Calculated properties

r2SCAN+U+rVV10 shifted to the HSE06 gap run on Co(O2)F2 in P2/c finished: onset of direct absorption at 1 per μm = 4.48 eV, onset of direct absorption at 10 per μm = 4.50 eV, direct absorption at 589 nm = 0.00 per μm, efficiency of an ideal solar cell 0.5 μm thick by direct absorption = 0.0 %